Simulation summary

r2SCAN run on bismuth orthoborate (BiBO3) (P2/c) finished: 6s-projected electron count per Bi site in the occupied bands = 1.8, centroid of the occupied Bi 6s PDOS (E_VBM = 0) = -8.92 eV, 6p-projected electron count per Bi site in the occupied bands = 1.3, centroid of the occupied Bi 6p PDOS (E_VBM = 0) = -4.92 eV, 2p-projected electron count per B site in the occupied bands = 1.0, centroid of the occupied B 2p PDOS (E_VBM = 0) = -5.35 eV
r2SCAN run on Pd4InGe (Pnma) finished: 4s-projected electron count per Ge site in the occupied bands = 1.4, mean energy of the filled germanium 4s states measured from the Fermi level = -9.41 eV, 4p-projected electron count per Ge site in the occupied bands = 2.7, mean energy of the filled germanium 4p states measured from the Fermi level = -4.29 eV
r2SCAN run on CuGaZrS3 (Cmcm) finished: 3d-projected electron count per Cu site in the occupied bands = 9.6, centroid of the occupied Cu 3d PDOS (E_VBM = 0) = -2.69 eV, 4s-projected electron count per Ga site in the occupied bands = 1.9, centroid of the occupied Ga 4s PDOS (E_VBM = 0) = -3.99 eV, 4p-projected electron count per Ga site in the occupied bands = 1.0, 4d-projected electron count per Zr site in the occupied bands = 2.7
r2SCAN run on Sc4GeSe3 (I4/mmm) finished: 3d-projected electron count per Sc site in the occupied bands = 1.9, mean energy of the filled scandium 3d states measured from the Fermi level = -3.17 eV, 4s-projected electron count per Ge site in the occupied bands = 1.4, mean energy of the filled germanium 4s states measured from the Fermi level = -8.97 eV, 4p-projected electron count per Ge site in the occupied bands = 3.4, mean energy of the filled germanium 4p states measured from the Fermi level = -2.34 eV
r2SCAN+rVV10 run on Cs4ThO4 (C2/m) finished: 2p-projected electron count per O site in the occupied bands = 5.0, centroid of the occupied O 2p PDOS (E_VBM = 0) = -1.08 eV
r2SCAN run on LaGa (Pm-3m) finished: 4p-projected electron count per Ga site in the occupied bands = 1.9, mean energy of the filled gallium 4p states measured from the Fermi level = -1.39 eV
r2SCAN+rVV10 run on C11H16Cl2N2OPdS (P-1) finished: 2p-projected electron count per N site in the occupied bands = 3.5, centroid of the occupied N 2p PDOS (E_VBM = 0) = -4.62 eV, 1s-projected electron count per H site in the occupied bands = 0.7, centroid of the occupied H 1s PDOS (E_VBM = 0) = -5.54 eV, 4d-projected electron count per Pd site in the occupied bands = 8.8, centroid of the occupied Pd 4d PDOS (E_VBM = 0) = -1.60 eV
r2SCAN run on RuRh3Zn2 (P4/mmm) finished: 4d-projected electron count per Ru site in the occupied bands = 7.1, mean energy of the filled ruthenium 4d states measured from the Fermi level = -3.13 eV, 4d-projected electron count per Rh site in the occupied bands = 8.5, mean energy of the filled rhodium 4d states measured from the Fermi level = -2.60 eV, 3d-projected electron count per Zn site in the occupied bands = 10, mean energy of the filled zinc 3d states measured from the Fermi level = -7.12 eV